Pm2MnCl8 [C2/m] was studied in r²SCAN+U+rVV10, where its cell volume V (Z = 2) equals 555.3 Å³ and its volume per atom equals 25.24 Å³.

CaB2C6 [Fmm2] was studied in r²SCAN, where its cell volume V (Z = 4) equals 410.4 Å³.

Within r²SCAN, Y$_{2}$Sc$_{6}$SbAs$_{7}$ [Imm2] is found to have a cell volume V of 712.1 Å³, a number of formula units Z of 2 and a volume per atom of 22.25 Å³.

Within MACE-MPA-0 (machine-learned potential), TiWO$_{5}$ [Amm2] is found to have a cell volume V (Z = 2) of 190.0 Å³.